ordered GeSe0.5Te0.5 (R-3m) by PBEsol -> volume of the conventional unit cell (hexagonal axes) 282.6 Å³, number of atoms in the cell 12
magnesium zinc oxide (MgZnO2) (Pmc2_1) by PBEsol -> volume of the conventional unit cell 94.84 Å³, number of formula units Z 2
intermetallic PtCu (Pm-3m) by WC -> volume of the conventional unit cell (2 atoms) 26.65 Å³, volume per atom 13.32 Å³
NbOBr2 (C2) by r2SCAN+rVV10 -> volume of the conventional unit cell 365.4 Å³, number of formula units Z 4
Sn2Ge5C (P1) by PBEsol -> volume of the conventional unit cell 176.9 Å³, number of atoms in the cell 8
Mg2Ti3CuBi3 (P63/mcm) by r2SCAN+rVV10 -> volume of the conventional unit cell (Z = 2) 368.8 Å³
platinum selenide (Pt2Se) (P2_1/m) by r2SCAN+rVV10 -> volume of the conventional unit cell 1315 Å³, number of atoms in the cell 72
intermetallic Nb6Cr (C2/m) by GFN1-xTB (tight binding) -> volume of the conventional unit cell 245.1 Å³, number of formula units Z 2, volume per atom 17.51 Å³
Cd8S4Te3Se (P3m1) by PET-OMAD-S (machine-learned potential) -> volume of the conventional unit cell 456.1 Å³, number of atoms in the cell 16
intermetallic Pt7Ag (Fm-3m) by PBEsol -> volume of the conventional unit cell (32 atoms) 484.4 Å³
K2SiSeS2 (C2/m) by r2SCAN+rVV10 -> volume of the conventional unit cell (Z = 4) 669.1 Å³
tetragonal SrZrO3 by r²SCAN -> volume of the conventional unit cell 279.2 Å³, number of atoms in the cell 20